First-principles data

compound & space group & system & theory & remark & result \\
\hline
tetragonal RhBaAsF & #129 & - & DFT-r2SCAN & - & imaginary dielectric function ε$_{2}$ (interband only) at 3 eV 7.4; imaginary dielectric function ε$_{2}$ (interband only) at 5 eV 4.1 \\
Au4GaSb & P-1 & - & DFT-r2SCAN & - & Sb 5s orbital occupancy per atom 1.9; normalized first moment of the occupied Sb 5s projected density of states about E$_{F}$ -9.36 eV; Sb 5p orbital occupancy per atom 3.4; normalized first moment of the occupied Sb 5p projected density of states about E$_{F}$ -3.97 eV \\
rhombohedral H$_{3}$SBr & #160 & +1.5% uniaxial strain along [1-100] & DD-r²SCANH & - & calculated VBM–CBM gap 6.85 eV \\
vacancy-ordered double perovskite Rb2PdBr6 & Fm-3m & (110) surface, 3.6 Å film & r²SCAN+D3(BJ)-ATM & - & surface energy γ 0.20 J m⁻² \\
tetragonal TiYGe & #139 & - & DFT-r2SCAN & - & mean net atomic charge of Y from Bader analysis 1.52 e; mean net atomic charge of Ti from Bader analysis 0.72 e; mean net atomic charge of Ge from Bader analysis -2.24 e \\
orthorhombic Ti$_{2}$Ba$_{3}$O$_{7}$ & #42 & at 300 K & DFT-r2SCAN & - & lattice contribution to the thermal conductivity 4.1 W/(m K); isotope-pure lattice thermal conductivity (LTC) 4.1 W/(m K); lattice thermal conductivity at a crystallite size of 100 nm 2.9 W/(m K); lattice thermal diffusivity 1.7 mm²/s; volumetric heat capacity at constant volume 2.37 MJ/(m³ K); anharmonic phonon linewidth as a percentage of phonon frequency (weighted by heat capacity) 3.7 \\
orthorhombic Ga$_{4}$IrNiSc$_{2}$ & #38 & - & DFT-r2SCAN & - & N(E$_{F}$) including spin-orbit coupling 0.50 per eV per atom \\
N-melilite (Y$_{2}$Si$_{3}$O$_{3}$N$_{4}$) & - & - & DFT-r2SCAN & - & m$_{h}$* (ab plane) 2.6 m₀; m$_{h}$* along c 1.1 m₀ \\
monoclinic Ga$_{3}$Rh$_{4}$Sc$_{2}$ & #12 & - & DFT-r2SCAN & - & reflectance (λ = 450 nm) 44 %; reflectance (λ = 550 nm) 48 %; reflectance (λ = 633 nm) 53 %; reflectance (λ = 650 nm) 54 % \\
filled skutterudite Ru$_{4}$LaP$_{12}$ & - & (211) surface, terminated by P over P, P and Ru$_{2}$P$_{2}$ & DFT-r2SCAN & - & E$_{vac}$ − E$_{F}$ 4.81 eV \\
Ba2Si3O8 & P21 & electrons & HSE06 + SOC & - & thermopower S with 1e+18 carriers/cm³ at 600 K -485 μV/K; thermopower S with 1e+19 carriers/cm³ at 600 K -290 μV/K; thermopower S with 1e+20 carriers/cm³ at 600 K -117 μV/K \\
amorphous ZrSiO4 & - & Hf on Zr's site, mean over sites & DFT-HSE06 & this method missed its lab check; a learned potential made the glass & vertical CTL (+1 → 0) vs. VBM 2.43 eV; E$_{c}$ − E$_{vert}$(+1→0) 3.13 eV \\
BaPtV₂O₈ & P3̄ & - & DFT-r2SCAN & - & d$_{NN}$(V–O) 1.65 Å; d$_{NN}$(Pt–O) 1.98 Å; d$_{NN}$(Ba–O) 2.94 Å \\
monoclinic C$_{2}$N$_{4}$O$_{4}$S$_{3}$ & #15 & at 1.5 GPa & HSE06+D3 & - & calculated VBM–CBM gap 2.63 eV \\
rhombohedral NbTaLi$_{2}$O$_{6}$ & #146 & electron carriers & PBEsol on HSE06 bands + SOC & The mobility isn't shown to be converged with the carriers' mesh of wavevectors; The conductivity mass isn't shown to be converged with the carriers' mesh of wavevectors & carrier drift mobility in the a direction at 300 K 5.6 cm2/V·s; c-axis drift mobility (300 K) 9.3 cm2/V·s \\
tetragonal In$_{5}$NiMg & #123 & - & DFT-r2SCAN & - & average volume of magnesium atoms by Bader partitioning 7.8 Å3; average volume of nickel atoms by Bader partitioning 16.0 Å3; average volume of indium atoms by Bader partitioning 26.1 Å3 \\